Simulation summary

[DFT-r2SCAN] CsCl-type TiBe: unit-cell volume = 25.10 Å³, number of atoms in the cell = 2
[DFT-HSE06] RbTlI2Br2 in Pnna: unit-cell volume = 1122 Å³, number of atoms in the cell = 24
[r2SCAN+U+rVV10] Cs2GaTiI6 in Immm: unit-cell volume (20 atoms) = 827.8 Å³, volume per atom = 41.39 Å³
[DFT-r2SCAN] MnPt in P4/mmm: unit-cell volume = 29.38 Å³, number of formula units Z = 1